Calculated properties

Compound & Symmetry & Case & experiment & Method & Remark & Conduction-band effective mass [m0] \\
\hline
La$_2$CdO$_2$S$_2$ & P4$_2$/nmc, tetragonal & - & - & r2SCAN & - & 0.51 \\
MgCd$_4$Te$_5$ & I$\bar{4}$m2, tetragonal & - & - & PBEsol & - & 0.08 \\
Rb3K2LiSb2 & R-3m & - & - & HSE06 & - & 0.16 \\
4H-ZnS & P6$_3$mc, hexagonal & +5.4% shear strain between [0001] and [1-100] & unstrained ZnS (hexagonal (C6v)): electron mass = 0.28 m_e (single crystal) & GLLB-SC & - & 0.20 \\
InAl2Ga3Se5S & Cm & - & - & rev-vdW-DF2 & - & 0.14 \\
Na$_2$BaSiTe$_4$ & I$\bar{4}$2m, tetragonal & - & - & SCAN & - & 0.38 \\
Cu$_2$SO$_3$ & P2$_1$/c, monoclinic & +1.6% biaxial strain in the (010) plane, other dimensions held & - & r2SCAN & - & 2.05 \\
FeTiWO6 & P42nm & - & - & r²SCAN+U & - & 2.00 \\
CdZn$_3$O$_4$ & P$\bar{4}$3m, cubic & - & - & WC & doubtful: the gap is so narrow that the bands may be inverted & 0.06 \\
LiBeN$_2$H$_5$F$_4$ & Pna2$_1$, orthorhombic & - & - & r2SCAN & - & 1.10 \\
Cs2KYF6 & Fm-3m & - & - & r2SCAN & - & 0.49 \\
33R-SiC & - & +2.4% biaxial strain in the (10-10) plane, other dimensions held & unstrained SiC (α, wurtzite, P63mc): electron mass = 0.6 m_e & r2SCAN & - & 0.48 \\
Sr2Nb2O7 & Cmc21 & -2.4% uniaxial strain along [001], other dimensions held & - & r2SCAN & - & 0.97 \\
C$_2$N$_2$ & Pbca, orthorhombic & at 1 GPa & - & HSE06+D3 & - & 1.95 \\
B4P3As & I-42m & - & - & GFN1-xTB (tight binding) & doubtful & 0.45 \\
Mg2SeBr2 & R-3m & - & - & r²SCAN+rVV10 & - & 0.48 \\
C$_3$H$_{12}$AlN & R3m, rhombohedral & at 3 GPa & - & r²SCAN+D3(BJ)-ATM & doubtful & 1.83 \\
Rb5AuI4 & I4/mmm & - & - & r²SCAN+rVV10 & - & 0.62 \\
C16H18N2O9 & P1 & - & - & r²SCAN+rVV10 & - & 6.20 \\
K$_3$Tl$_3$H$_4$F$_2$ & C2, monoclinic & on the lattice of Cs3K3H4F2 & - & r2SCAN & - & 0.66 \\
Na$_5$AgP$_2$ & P6$_3$/mmc, hexagonal & - & - & r2SCAN & - & 0.46 \\
NaIrS$_2$ & P3m1, trigonal & - & - & TASK & - & 0.49 \\
Mg$_2$GeSe$_4$ & I$\bar{4}$2m, tetragonal & - & - & r²SCAN+rVV10 & - & 0.54 \\
Cs2PdS2 & Immm & - & - & r2SCAN & doubtful & 1.43 \\
MgPbZn$_2$Te$_4$ & Amm2, orthorhombic & on the lattice of MgCdZn2Te4 & - & EV93 & - & 0.22 \\
Ga$_2$Al$_2$P$_3$Sb & Cmm2, orthorhombic & - & - & HISS & - & 0.24 \\
Cu$_3$Au$_3$As$_2$ & Fmmm, orthorhombic & - & - & r²SCAN+D3(BJ) & - & 0.13 \\
Cs$_2$Np$_3$O$_8$(SeO$_3$)$_2$ & P$\bar{1}$, triclinic & - & - & r2SCAN & - & 11.00 \\
TaSe$_2$H & R3m, rhombohedral & - & - & mBEEF & - & 0.59 \\
Ca$_2$NpMoO$_6$ & P2$_1$/c, monoclinic & - & - & r²SCAN+U & - & 12.00 \\
Sr$_2$CaSe$_3$ & Immm, orthorhombic & - & - & r²SCAN+rVV10 & - & 0.40 \\
LiFeBr$_3$ & Ama2, orthorhombic & - & - & r²SCAN+U+rVV10 & - & 3.10 \\